First-principles data

According to PBE+D3(BJ), Hf3VS8 (space group P2/m) (remark: another spin order may be lower) has a net magnetic moment of 1.01 μB per formula unit. According to DFT-PBE, Y3InN (space group Pm-3m) has a net magnetic moment of 0.00 μB per formula unit. According to DFT-r2SCAN, NaBiCl4 (space group #14) has a magnetic moment per formula unit of 0.00 μB. According to DFT-PBE, Ni4Zr2Si4Ge (space group Ibam) has a net moment per formula unit of 0.00 μB. According to r²SCAN+SOC, GdMnSi (space group #129) has a magnetic moment of 9.63 μB/formula unit. According to DFT-PBEsol, Ni2PtFe3 (space group #12) (remark: another spin order may be lower) has a net magnetic moment of 9.70 μB per formula unit. According to vdW-DF2, PdCo2 (space group Immm) (remark: doubtful: it relaxed to a cell whose proportions differ from the given one's by over 8%; another spin order may be lower) has a total spin moment of 3.97 μB/formula unit. At the r²SCAN+rVV10 level, Al2Te3 (space group #9) shows a total spin moment of 0.00 μB/formula unit. According to DFT-r2SCAN, La5Ni2Si3 (space group P63/m) (remark: the magnetic order is undecided) has a total spin moment per formula unit of 1.39 μB. According to WC, Co10CuNi (space group #8) (remark: another spin order may be lower) has a total spin moment per formula unit of 16.33 μB. According to HSEsol, Cu2PdCl4 (space group #2) has a magnetic moment of 0.00 μB per formula unit. According to optB88-vdW, V6AlSn (space group #200) (remark: other calculations of this phase find no net moment) has a magnetic moment of 1.79 μB/formula unit.